Computed values

According to r2SCAN+U, Mn3ClF5 (space group Cmmm) has a c-axis hole effective mass of 0.69 m0. According to r2SCAN+rVV10, Ba$_{2}$SrTe$_{3}$ (space group No. 71) has an energy above the convex hull of 11 meV atom⁻¹, an E$_{coh}$ per atom of 4.40 eV per atom, a ρ$_{calc}$ of 5.01 g/cc and a ΔH$_{f}$ (incl. SOC) of -2.071 eV per atom.